Task: estimate the PBEsol result for the (101) surface plane of tetragonal Ga2Sn2Bi in I4/mmm (11.2 Å thick).
Answer: density of states within about 0.2 eV of the Fermi level 0.520 states/eV per atom